When calcium vanadium tungsten oxide (Ca$_2$VWO$_6$) (space group I4/m, tetragonal) is calculated with r²SCAN+U, the magnetic moment is 0.00 μB/atom.

When CrGe (space group P213) (+1% biaxial strain in the (001) plane) is calculated with DFT (PBEsol), the magnetic moment is 0.39 μB/atom.

We ran r²SCAN+rVV10 on YCrB4 (space group Pbam) and found that its magnetic moment is 0.00 μB/atom.

We ran r2SCAN meta-GGA on NbMnRhGa intermetallic (space group F$\bar{4}$3m, cubic) and found that its magnetic moment is 0.00 μB/atom.

We ran r²SCAN+U+rVV10 on rubidium lithium iron bromide (RbLiFe$_2$Br$_8$) (space group C2/m, monoclinic) and found that its magnetic moment is 0.00 μB/atom.

When C$_8$H$_8$Cu$_3$Na$_2$O$_{16}$ (space group P$\bar{1}$, triclinic) is calculated with r²SCAN+rVV10, the magnetic moment is 0.00 μB/atom.

When CaNi2F6 (space group P-31m) is calculated with r²SCAN+U, the magnetic moment is 0.44 μB/atom.

When ZrGa intermetallic (space group I4$_1$/amd, tetragonal) is calculated with r2SCAN meta-GGA, the magnetic moment is 0.00 μB/atom.

We ran r²SCAN-L on chromium platinum phosphide (CrPt$_5$P) (space group P4/mmm, tetragonal) (ferromagnetic configuration) and found that its magnetic moment is 0.47 μB/atom.

We ran TASK on Pb$_2$CoTeO$_6$ (space group R$\bar{3}$, rhombohedral) (+3.6% [0001] uniaxial strain) and found that its magnetic moment is 0.30 μB/atom.

We ran WC on CrPt$_5$ intermetallic (space group P4/mmm, tetragonal) ((001)-plane biaxial strain: +0.5%) and found that its magnetic moment is 0.08 μB/atom.

We ran r²SCAN+D3 on NbAsO4 (space group P21/c) and found that its magnetic moment is 0.00 μB/atom.